Computed values

Sn2Ge5C [P1] was studied in r²SCAN, where its unit cell volume (Z = 1) equals 177.8 Å³.

Within r²SCAN, GeNaSb [P63mc] is found to have a unit cell volume (Z = 2) of 167.2 Å³.

Cs2SrSn2Se2S2 [C2/m] was studied in PET-MAD-S 1.6+D3(BJ) (machine-learned potential), where its volume of the conventional unit cell (Z = 2) equals 593.7 Å³.

Within optB88-vdW, AgIrW2 [Pmmm] is found to have a unit cell volume of 63.15 Å³ and a number of formula units Z of 1.

Ag2BiCu4O8 [P2/m] was studied in r²SCAN, where its unit cell volume (Z = 1) equals 192.9 Å³.

Ba2IrO6Sr [C2/m] was studied in MACE-MPA-0 (machine-learned potential), where its unit cell volume (Z = 2) equals 324.7 Å³.

Within r²SCAN, CdO4S [Cmcm] is found to have a unit-cell volume of 292.6 Å³ and a number of formula units Z of 4.

Within PET-OMat-S+D3(BJ) (machine-learned potential), AuBa2P [I4/mmm] is found to have a volume of the unit cell (Z = 2) of 240.0 Å³.

Within r²SCAN, O11PbTa2V2 [Cm] is found to have a cell volume of 479.4 Å³ and a number of formula units Z of 2.

Ca3Cl2Cu3O6Y [I4mm] was studied in r2SCAN+rVV10, where its unit-cell volume equals 405.9 Å³, its number of formula units Z equals 2 and its volume per atom equals 13.53 Å³.

InNZn [P4/nmm] was studied in r2SCAN+rVV10, where its unit cell volume (6 atoms) equals 103.6 Å³.

Within r2SCAN+rVV10, Ni5Te6Zr3 [Cm] is found to have a unit cell volume (28 atoms) of 637.8 Å³ and a volume per atom of 22.78 Å³.

Bi4Hf3Ni3 [I-43d] was studied in r²SCAN, where its unit cell volume equals 796.4 Å³, its number of atoms in the cell equals 40 and its volume per atom equals 19.91 Å³.

2H-CuAlO2 [P63/mmc] was studied in rigid-ion Morse (force field), where its cell volume V equals 78.72 Å³ and its number of atoms in the cell equals 8.

AuC4N4Na3 [R3c] was studied in r2SCAN0, where its volume of the conventional unit cell (hexagonal axes) equals 1165 Å³, its number of formula units Z equals 6 and its volume per atom equals 16.18 Å³.

Within GGA-PBEsol, NiTaW [Ima2] is found to have a volume of the conventional unit cell (Z = 4) of 174.1 Å³.

Within PET-OMAD-S (machine-learned potential), Pt2W [I4/mmm] is found to have a unit-cell volume (Z = 2) of 91.78 Å³.

Within r2SCAN+U, CoCrO5Zr [P-1] is found to have a cell volume (Z = 8) of 672.6 Å³ and a volume per atom of 10.51 Å³.

ordered Zr0.5Ti0.5Te2 [P2/m] was studied in rev-vdW-DF2, where its conventional cell volume (6 atoms) equals 168.7 Å³ and its volume per atom equals 28.12 Å³.

LiLa4AuO8 [Cmmm] was studied in r²SCAN, where its unit cell volume equals 413.3 Å³, its number of atoms in the cell equals 28 and its volume per atom equals 14.76 Å³.

ordered SnCdS0.5Se1.5 [R3m] was studied in HSE06, where its conventional cell volume (hexagonal axes) equals 585.5 Å³ and its number of atoms in the cell equals 24.

Within PET-MAD-S 1.6 (machine-learned potential), CaMoN2 [P63/mmc] is found to have a unit cell volume of 90.06 Å³, a number of formula units Z of 2 and a volume per atom of 11.26 Å³.

Within PET-OMat-S (machine-learned potential), AlInN4Sc2 [P2/m] is found to have a conventional cell volume of 89.42 Å³, a number of formula units Z of 1 and a volume per atom of 11.18 Å³.

Within SevenNet-l3i5 (machine-learned potential), AgF6SnTl [P312] is found to have a cell volume (Z = 1) of 183.3 Å³.